Calculated properties

* Pr4PdO7 (C2/m, No. 12): r²SCAN+rVV10 conventional cell volume 357.8 Å³, number of formula units Z 2, volume per atom 14.91 Å³
* Ba2Ge (Pnma, No. 62): PBE conventional cell volume (12 atoms) 478.4 Å³